Computed values

We ran r²SCAN on Sc2Ba2O5 (space group Pbam) (temperature: 300, carriers: electrons, doping: 19) and found that its electron mobility μe at 300 K along the second-highest-mobility axis (AMSET) is 13 cm2/V·s, its relative contribution of polar optical phonons to electron scattering in the pure crystal at 300 K is 99 %, its polar optical phonon scattering rate of electrons in the pure crystal at 300 K is 104.7 per ps, its AMSET carrier mobility at an n-type doping level of 10¹⁹ cm⁻³ and T = 300 K is 19 cm2/V·s, its AMSET n-type conductivity at 300 K for n = 10¹⁹ cm⁻³ is 30 S/cm and its AMSET-calculated best-axis power factor (PF) at 300 K, maximized over electron concentration is 7.5 μW/(cm K²).